[r2SCAN+U+rVV10] orthorhombic Br4Fe3O4Sb2 (Cmce, orthorhombic): energy above hull (E_hull) = 0.0 meV per atom, calculated density = 4.68 g/cc, spin-orbit-corrected formation energy per atom = -1.216 eV atom⁻¹
[r2SCAN with spin–orbit coupling] orthorhombic zirconium diphosphide (Pnma, orthorhombic), hole-type charge carriers (remark: The undoped crystal's own electrons and holes change the coefficient by 10 μV/K or more up to 10²¹ per cm³ at 300 K, up to 10²¹ at 600 K and up to 10²¹ at 900 K, and the second set's often at heavier doping and lower temperature too. Those values, of which some even have their sign reversed, hang on the overlap, and on giving electrons and holes the same relaxation time. r2SCAN can close a real gap. HSE06 gives these bands no gap): thermopower at 600 K for a doping level of 1e+20 cm⁻³ = -8 μV K⁻¹, thermopower at 600 K for a doping level of 1e+21 cm⁻³ = -1 μV K⁻¹
[r2SCAN meta-GGA] RuRh2 (R-3m): magnetization M = 0.00 Bohr magnetons per atom
[HSE06 hybrid DFT] monoclinic Pt3SSe7Zr (Cm, monoclinic): computed Eg^dir = 1.042 eV
[r2SCAN+rVV10] orthorhombic Ba2GaScSe5 (Cmc2_1, orthorhombic): density of states effective mass for electrons = 0.35 mₑ, electron effective density of states (Nc) at room temperature = 5.3e+18 per cm³, energy offset of the second conduction band from the first = 0.21 eV, effective mass of a hole (m*h) = 1.2 mₑ, mdh* = 1.5 mₑ, hole effective density of states (Nv) at room temperature = 4.7e+19 per cm³
[r2SCAN meta-GGA] monoclinic Ba3Si2Zn (P2_1/c, monoclinic): pressure derivative of the band gap = -56.0 meV/GPa, computed bandgap volume deformation potential αV = 1.45 eV, computed volume deformation potential of the minimum direct band gap = 1.23 eV, bulk modulus = 25.9 GPa
[r2SCAN meta-GGA] cubic Ni4PdSc (F-43m, cubic): bulk modulus B0 = 179 GPa
[HSE06 hybrid DFT] orthorhombic barium zinc fluoride (Cmc2_1, orthorhombic), barium vacancy (VBa) (remark: further charges may be stable): transition level ε(-1/-2) measured from the VBM = 0.72 eV, transition level ε(-1/-2) measured down from the CBM = 6.41 eV